Ca2Mg3Pt2 (C2/m, #12) by DFT (r2SCAN) => G-modulus 27.9 GPa, tensile modulus 72.2 GPa, Poisson's ratio ν 0.29, volumetric mass density 5.79 g cm⁻³, K 57.7 GPa, universal elastic anisotropy (AU) 0.39
cubic diamond (carbon) by DFT (r2SCAN) => G-modulus 548.4 GPa, tensile modulus 1171 GPa [experimental value: shear modulus 511.1 GPa (diamond, single crystal, unrelaxed, resolved on {111}<110> slip system, from measured elastic constants), Young's modulus 1141 GPa (diamond, indenter tip)]
ZnTiV(PO4)3 (Cc, #9) by r²SCAN+U => G-modulus 52.2 GPa, tensile modulus 140 GPa, Poisson's ratio ν 0.34, volumetric mass density 3.43 g cm⁻³, K 145 GPa, universal elastic anisotropy (AU) 0.42
C6H6BrClKNO3S (P21/c) by r²SCAN+rVV10 => G-modulus 6.6 GPa, tensile modulus 17.5 GPa, Poisson's ratio ν 0.32, volumetric mass density 2.16 g cm⁻³, K 15.4 GPa, universal elastic anisotropy (AU) 1.4
ordered Mg0.5Zn1.5Hf (P4/mmm, #123) by DFT (r2SCAN) => G-modulus 42.8 GPa, tensile modulus 111 GPa, Poisson's ratio ν 0.30, volumetric mass density 9.14 g cm⁻³, K 91.5 GPa, universal elastic anisotropy (AU) 2.2
Ca2CuAl7 (P-4m2) by DFT (r2SCAN) => G-modulus 40.7 GPa, tensile modulus 101 GPa, Poisson's ratio ν 0.24, volumetric mass density 2.75 g cm⁻³, K 64.6 GPa, universal elastic anisotropy (AU) 0.17
Ti9SnO20 (C2/m, #12) by DFT (r2SCAN) => G-modulus 102 GPa, tensile modulus 262 GPa
C12H13CdCl2N5 (P-1, #2) by r²SCAN+rVV10 => G-modulus 7.0 GPa, tensile modulus 18.3 GPa, Poisson's ratio ν 0.31, volumetric mass density 1.97 g cm⁻³, K 14.4 GPa, universal elastic anisotropy (AU) 1.6
Ca2MnIrO6 (P21/c) by r²SCAN+U => G-modulus 58.4 GPa, tensile modulus 153 GPa, Poisson's ratio ν 0.31, volumetric mass density 6.21 g cm⁻³, K 135 GPa, universal elastic anisotropy (AU) 1.6
BaDy2PdO5 (P4/mbm) by DFT (r2SCAN) => G-modulus 71.5 GPa, tensile modulus 185 GPa, Poisson's ratio ν 0.29, volumetric mass density 8.68 g cm⁻³, K 150 GPa, universal elastic anisotropy (AU) 0.29
Sc5In (Cmmm, #65) by DFT (r2SCAN) => G-modulus 40.1 GPa, tensile modulus 98.9 GPa, Poisson's ratio ν 0.23, volumetric mass density 3.94 g cm⁻³, K 62.0 GPa, universal elastic anisotropy (AU) 0.89
Sr2LaMoO6 (P21/c, #14) by r²SCAN+U => G-modulus 53.0 GPa, tensile modulus 140 GPa, Poisson's ratio ν 0.32, volumetric mass density 5.64 g cm⁻³, K 128 GPa, universal elastic anisotropy (AU) 0.51
AgZn8Ga2 (C2/m, #12) by DFT (r2SCAN) => G-modulus 22.6 GPa, tensile modulus 61.8 GPa, Poisson's ratio ν 0.37, volumetric mass density 7.59 g cm⁻³, K 73.2 GPa, universal elastic anisotropy (AU) 3.9
Cu2InSe2S (Cmc21, #36) by DFT (r2SCAN) => G-modulus 21 GPa, tensile modulus 57.1 GPa
Be6Al6C3Se5S4 (P2, #3) by DFT (r2SCAN) => G-modulus 65 GPa, tensile modulus 159 GPa
Pd4InSb12 (Im-3) by r²SCAN+rVV10 => G-modulus 26.5 GPa, tensile modulus 71.8 GPa, Poisson's ratio ν 0.35, volumetric mass density 7.75 g cm⁻³, K 81.0 GPa, universal elastic anisotropy (AU) 0.50
Mg2AgZn (Pmmm, #47) by DFT (r2SCAN) => G-modulus 28.0 GPa, tensile modulus 73.3 GPa, Poisson's ratio ν 0.31, volumetric mass density 5.21 g cm⁻³, K 64.1 GPa, universal elastic anisotropy (AU) 5.5
Heusler Co2FeGe by DFT (r2SCAN) => G-modulus 103 GPa, tensile modulus 265 GPa
TiMnCo2Ir2In2 (P-4m2) by DFT (r2SCAN) => G-modulus 67.8 GPa, tensile modulus 180 GPa, Poisson's ratio ν 0.33, volumetric mass density 11.7 g cm⁻³, K 172 GPa, universal elastic anisotropy (AU) 1.5
V2ZnN (Cmcm, #63) by DFT-PBEsol => G-modulus 116 GPa, tensile modulus 290 GPa
CaAu2 (Imma, #74) by r²SCAN+rVV10 => G-modulus 17 GPa, tensile modulus 49 GPa
Ba3Pd2Al9 (Immm, #71) by DFT (r2SCAN) => G-modulus 37.8 GPa, tensile modulus 92.0 GPa, Poisson's ratio ν 0.22, volumetric mass density 4.32 g cm⁻³, K 51.6 GPa, universal elastic anisotropy (AU) 0.52
MgH2P2O6·4H2O (P-1, #2) by r²SCAN+rVV10 => G-modulus 14.7 GPa, tensile modulus 39.4 GPa, Poisson's ratio ν 0.34, volumetric mass density 2.05 g cm⁻³, K 35.0 GPa, universal elastic anisotropy (AU) 4.3
MgNbN2 (I41/amd, #141) by DFT (r2SCAN) => G-modulus 182 GPa, tensile modulus 439 GPa, Poisson's ratio ν 0.21, volumetric mass density 5.89 g cm⁻³, K 247 GPa, universal elastic anisotropy (AU) 0.10
MgGaCrO4 (P4122, #91) by r²SCAN+U => G-modulus 99.7 GPa, tensile modulus 256 GPa, Poisson's ratio ν 0.29, volumetric mass density 4.93 g cm⁻³, K 199 GPa, universal elastic anisotropy (AU) 0.17
LiHf2S4 (Fd-3m) by r²SCAN+rVV10 => G-modulus 24 GPa, tensile modulus 64 GPa
CaCo4(TeO3)4Cl2 (C2/c, #15) by r²SCAN+U+rVV10 => G-modulus 22.0 GPa, tensile modulus 56.4 GPa, Poisson's ratio ν 0.28, volumetric mass density 4.88 g cm⁻³, K 37.8 GPa, universal elastic anisotropy (AU) 1.7
Cs5SnBi2P (P21/c) by r²SCAN+rVV10 => G-modulus 8 GPa, tensile modulus 20 GPa
Ca3Bi2Te6 (R-3m, #166) by r²SCAN+rVV10 => G-modulus 21 GPa, tensile modulus 53 GPa
Ba2YCu2InO7 (P4/mmm, #123) by DFT (r2SCAN) => G-modulus 61.8 GPa, tensile modulus 157 GPa, Poisson's ratio ν 0.27, volumetric mass density 6.47 g cm⁻³, K 112 GPa, universal elastic anisotropy (AU) 0.28
LaHf3N4 (P63/mmc) by DFT (r2SCAN) => G-modulus 145.9 GPa, tensile modulus 357 GPa
NiCr2GeO6 (R3, #146) by r²SCAN+U => G-modulus 119 GPa, tensile modulus 305 GPa